| crystal | symmetry | functional | nearest neighbours (Si–O) [Å] | nearest neighbours (Nd–O) [Å] |
|---|---|---|---|---|
| Nd2Si2O7 | P21/c | r²SCAN | 1.60 | 2.35 |